First-principles data

Formula & Symmetry & System & Method & Remark & Result \\
\hline
La3MgGaSe7 & P63 & - & r2SCAN+rVV10 & - & Bader partial charge averaged over La sites 1.87 e; Bader partial charge averaged over Mg sites 1.67 e; Bader partial charge averaged over Ga sites 1.08 e; Bader partial charge averaged over Se sites -1.19 e \\
orthorhombic ScFe$_2$Si$_2$ & Pbcm & 300 K & r2SCAN meta-GGA & - & κ$_{lat}$ 16 W/m-K; isotopically pure lattice thermal conductivity 16 W/m-K; lattice contribution to the thermal conductivity with 100 nm grains 10 W/m-K; lattice component of thermal diffusivity 5.8 mm²/s; C$_V$ 2.71 MJ/(m³ K); heat-capacity-weighted mean anharmonic linewidth relative to frequency (%) 0.52 \\
monoclinic TlH$_2$Cl$_3$ & C2/c & - & r2SCAN meta-GGA & - & cell volume per atom 22.9 Å^3/atom \\
Zr3Cr2Ga6 & Pmmn & (001) surface & DFT (PBEsol) & - & surface energy γ 2.04 J/m² \\
tetragonal Sr$_3$NiN$_2$O & P4/mmm & (001)-plane biaxial strain: +0.75% & DFT (PBEsol) & - & largest atomic spin magnetic moment 0.931 Bohr magnetons; E$_{strained}$ − E$_{unstrained}$ 0.938 meV atom⁻¹; mean biaxial stress (tension positive) 1.244 GPa \\
glassy (ZnO)$_{0.561}$(Ga$_2$O$_3$)$_{0.223}$(In$_2$O$_3$)$_{0.18}$(Al$_2$O$_3$)$_{0.036}$ & - & - & r2SCAN with HSE06's shift & a learned potential made the glass & real part of the refractive index at 633 nm 1.982 \\
orthorhombic Sc$_3$AlN$_4$ & Pmmn & - & r2SCANh & doubtful & theoretical smallest valence-to-conduction band gap at the same k-point 1.305 eV \\
monoclinic Sr$_2$MnBr$_6$ & P2$_1$/c & - & r2SCAN+U+rVV10 & - & largest magnetic moment from the spin density integrated over an atomic sphere 4.52 Bohr magnetons; mean spin splitting ⟨ΔE$_s$⟩ of the filled bands (topmost 1 eV) 0.012 eV; avg. spin splitting (CBM to CBM + 1 eV) 0.008 eV; energy of the lowest competing magnetic order relative to the lowest altermagnetic order 0.2 meV per magnetic atom \\
orthorhombic CaBi$_2$TaO$_8$ & Cmmm & - & r2SCAN meta-GGA & - & interband imaginary permittivity ε″ at 3 eV 3.7; interband imaginary permittivity ε″ at 5 eV 2.1 \\
Y4Pd3Cu & Pmm2 & - & r2SCAN meta-GGA & - & elastic stiffness C11 104 GPa; elastic stiffness C12 70.7 GPa; elastic stiffness C13 60.8 GPa; elastic stiffness C22 116 GPa; elastic stiffness C23 78.4 GPa; elastic stiffness C33 122 GPa \\
rhombohedral Ca$_2$Pt$_2$Zn$_{15}$ & R$\bar{3}$m & - & r2SCAN meta-GGA & - & bandgap calculated with spin–orbit coupling (SOC) 0.00 eV \\
CuV2F12 & P-1 & - & r2SCAN+rVV10 & - & elastic stiffness C45 -2.9 GPa; elastic stiffness C46 2.2 GPa; elastic stiffness C56 -3.3 GPa \\
tetragonal Sr$_3$Ni$_2$O$_6$ & I4/mmm & - & PBEsol+DMFT at 600 K & - & magnetic-ion share of the DOS at whichever edge of that gap has the smaller share 0.00 % \\
Ca2Pd5Zn4 & Fmmm & - & r2SCAN meta-GGA & - & ⟨V$_{Bader}$⟩(Ca) 14.8 Å^3; ⟨V$_{Bader}$⟩(Pd) 22.5 Å^3; ⟨V$_{Bader}$⟩(Zn) 15.6 Å^3 \\
orthorhombic BaAu$_2$P$_4$ & Fddd & 600 K & r2SCAN meta-GGA & - & size of cubic forces relative to harmonic forces in per cent for classical thermal motion 26; percent of heat-carrying phonon scattering due to four-phonon processes 20; Wigner coherence term as a percentage of total κ$_L$ 16 \\
triclinic C$_{24}$H$_{24}$Cl$_6$Sb & P$\bar{1}$ & - & r2SCAN+rVV10 & - & number of 2p electrons per carbon atom in filled states 3.1; number of 5s electrons per antimony atom in filled states 1.1; occupied Sb 5s band center relative to the Fermi level -10.99 eV; number of 5p electrons per antimony atom in filled states 2.2; number of 1s electrons per hydrogen atom in filled states 0.7; occupied H 1s band center relative to the Fermi level -5.57 eV \\